First-principles data

[HSE06] tetragonal Ta4Mn (I4/m): lowest zone-centre optic mode frequency (negative when imaginary) = 116.8 cm⁻¹
[PBEsol] orthorhombic Cu2GeS2Te (Imm2), uniaxially strained by -2% along [010]: lowest zone-centre optic mode frequency (negative when imaginary) = 66.89 cm⁻¹
[r2SCAN] Sc5C3N (P63mc), +3% shear strain between [0001] and [1-100]: lowest zone-centre optic mode frequency (negative when imaginary) = 42.29 cm⁻¹
[LDA] rhombohedral BaTiO3 (R3m): lowest zone-centre optic mode frequency (negative when imaginary) = 159.8 cm⁻¹
[PBEsol] trigonal Lu2O2S (lutetium oxysulfide) (P-3m1): lowest zone-centre optic mode frequency (negative when imaginary) = 102.6 cm⁻¹, κ_l,avg (300 K) = 14.59 W/(m·K), κ_L perpendicular to c at room temperature = 16.51 W/(m·K), κ_L along the c axis at room temperature = 10.75 W/(m·K), Tr(κ_L)/3 at room temperature with zero isotopic mass variance = 14.64 W/(m·K)
[PBEsol] rhombohedral CoAgSn6 (R-3): lowest zone-centre optic mode frequency (negative when imaginary) = 31.65 cm⁻¹
[PBEsol] monoclinic Tl2HSeBr (P21/m): lowest zone-centre optic mode frequency (negative when imaginary) = 21.76 cm⁻¹, average ε_∞ = 7.833, static refractive index n(0) averaged over directions = 2.799
[MACE-MPA-0 (machine-learned potential)] orthorhombic TiRu3RhAl3 (Amm2): lowest zone-centre optic mode frequency (negative when imaginary) = 145.9 cm⁻¹
[PET-OMAD-S (machine-learned potential)] orthorhombic TaMo2N3 (Amm2): lowest zone-centre optic mode frequency (negative when imaginary) = 133.8 cm⁻¹
[r2SCAN] cubic BaSnF6 (barium hexafluorostannate) (Fm-3m), (001) in-plane biaxial strain of +1.6%: lowest zone-centre optic mode frequency (negative when imaginary) = 34.29 cm⁻¹, average ε_∞ = 1.774, static refractive index n(0) averaged over directions = 1.332, n_e − n_o = 0.003
[PBEsol] orthorhombic WSi3C4 (Amm2): lowest zone-centre optic mode frequency (negative when imaginary) = 110.1 cm⁻¹
[LDA] rhombohedral ZrTe2 (zirconium ditelluride) (R-3m), (0001) in-plane biaxial strain of +1%: lowest zone-centre optic mode frequency (negative when imaginary) = 99.00 cm⁻¹
[PBEsol] tetragonal SrMg2P2 (I4/mmm): lowest zone-centre optic mode frequency (negative when imaginary) = 56.30 cm⁻¹
[rVV10] rhombohedral BaZnAsI (R-3m): lowest zone-centre optic mode frequency (negative when imaginary) = 23.90 cm⁻¹
[HISS] trigonal TlGa4AlP6 (P3m1): lowest zone-centre optic mode frequency (negative when imaginary) = 39.38 cm⁻¹
[PET-OMAD-S (machine-learned potential)] hexagonal RuB (ruthenium monoboride) (P-6m2), (10-10) in-plane biaxial strain of -1%: lowest zone-centre optic mode frequency (negative when imaginary) = 581.1 cm⁻¹
[CHGNet 0.3.0 (machine-learned potential)] monoclinic Ti4Co7Ni (P2/m): lowest zone-centre optic mode frequency (negative when imaginary) = -101.1 cm⁻¹
[MEAM (force field)] tetragonal V3Ni2 (I4/mmm), uniaxially strained by +2% along [001]: lowest zone-centre optic mode frequency (negative when imaginary) = 83.62 cm⁻¹
[HSE06] trigonal Hf2Co (P-3m1) (remark: doubtful): lowest zone-centre optic mode frequency (negative when imaginary) = -186.3 cm⁻¹
[MACE-MPA-0 (machine-learned potential)] orthorhombic TaMoIrPt (Pmmm): lowest zone-centre optic mode frequency (negative when imaginary) = 75.88 cm⁻¹
[PBEsol] orthorhombic Sc2ZrGa (Pmm2): lowest zone-centre optic mode frequency (negative when imaginary) = 101.2 cm⁻¹
[Stillinger-Weber (force field)] tetragonal Hg3SSe2 (I-4m2), in the unit cell of Cd3SSe2: lowest zone-centre optic mode frequency (negative when imaginary) = 54.63 cm⁻¹
[r2SCAN] tetragonal MnCo2CuN (P4/mmm): lowest zone-centre optic mode frequency (negative when imaginary) = 162.6 cm⁻¹
[PBEsol] cubic Be3HgTe4 (P-43m), (110) in-plane biaxial strain of -1.5%: lowest zone-centre optic mode frequency (negative when imaginary) = 49.61 cm⁻¹